- PdS2 [Pbca, #61], H_i: the study of a defect in HSE06 (with r2SCAN+rVV10's lattice and size correction) HSE06 donor charge transition level below the conduction band minimum 0.46 eV, HSE06 acceptor ionisation energy of the defect, measured from the top of the valence band 0.73 eV, HSE06 ionization energy of the deepest defect level, measured from the nearer band edge 0.46 eV, E_f(H_i⁺, EF = E_VBM) from HSE06 referenced to H2(g) 0.97 eV